We ran r2SCAN on FeSb2O6 (P42/mnm, No. 136) (remark: the magnetic order is undecided) and found that its maximum local magnetic moment is 3.54 μ_B, its Js is 0.47 T, its magnitude of the spin polarisation of the Fermi-level density of states is 85 % and its min(E_non-FM) − EFM is 3 meV per magnetic atom. We ran PBEsol on Ni6Sr (P-31m, No. 162) (remark: the magnetic order is undecided) and found that its maximum local magnetic moment is 0.55 μ_B, its Js is 0.33 T, its magnitude of the spin polarisation of the Fermi-level density of states is 76 % and its min(E_non-FM) − EFM is 2 meV per magnetic atom.